First-principles data

HfNbSe4 [C2/m] / r²SCAN+rVV10 / DOS at E_F: 0.39 per eV per atom